Simulation summary

compound, space group, system, method, remark, result
ScLiSe2, R-3m, -, r2SCAN, -, in-plane (ab) hole effective mass 0.42 m_0; hole effective mass along c 2.4 m_0
Nb2TaZr, Fm-3m, -, r2SCAN, -, E_form 0.09 eV per atom
wurtzite gallium mononitride, P63mc, C substitutional on N, r²SCAN with HSE06 band edges, -, no. of unpaired e⁻ (charge 0) 1; no. of unpaired e⁻ (charge -1) 0.00
TlBa2P2, Cmc21, -, r2SCAN, -, E_form -0.90 eV per atom
BiLi2CsBr6, R-3, -, SevenNet-0 (machine-learned potential), -, Hill-averaged shear modulus GH 4.11 GPa; Hill Young's modulus EH 10.85 GPa; elastic stiffness constant C11 18.40 GPa; elastic stiffness constant C12 7.97 GPa; elastic stiffness constant C13 6.00 GPa; elastic stiffness constant C33 15.20 GPa
Li2TeF6, P-31m, "P-31m configuration, 33% heteroatomic pairs", SevenNet-0 (machine-learned potential), doubtful: it relaxed to a cell whose proportions differ from the given one's by over 8%, E_form -2.00 eV per atom
URbBr4, C2/c, -, r²SCAN+U, -, mean atomic volume 36.9 Å^3/atom
Zn6Cu6Hf, Immm, -, r2SCAN, -, interband part of Im ε(ω) at a photon energy of 0.5 eV 151; interband part of Im ε(ω) at a photon energy of 0.75 eV 97; interband part of Im ε(ω) at a photon energy of 1 eV 52; interband part of Im ε(ω) at a photon energy of 1.25 eV 31; interband part of Im ε(ω) at a photon energy of 1.5 eV 22; interband part of Im ε(ω) at a photon energy of 2 eV 14